First-principles data

stannite CZGS in #121
functional: AFQMC on cohesion (against r²SCAN)
ΔE$_{coh}$ (AFQMC − DFT): 0.01 eV atom⁻¹

Be$_3$ZnSe$_4$ in #215
functional: AFQMC on cohesion (against r²SCAN)
ΔE$_{coh}$ (AFQMC − DFT): -0.02 eV atom⁻¹